Simulation summary

| Formula | Theory | Remark | E$_{b}$ [meV Å⁻²] | Interlayer distance [Å] | Interface dipole potential step [eV] |
|---|---|---|---|---|---|
| bilayer with PtSeTe on top of HfSeS | r2SCAN+rVV10 | unreliable, as it has next to no gap | 14.28 | 3.564 | -0.133 |
| InSe on MoSe2 | r2SCAN+rVV10 | - | 14.1 | 3.53 | 0.0171 |
| bilayer with Bi$_{2}$Te$_{2}$Se on top of MoS$_{2}$ | r2SCAN+rVV10 | - | 15.53 | 3.511 | -0.075 |
| bilayer with WS$_{2}$ on top of HfS$_{2}$ | r2SCAN+rVV10 | - | 15.8 | 3.38 | -0.0279 |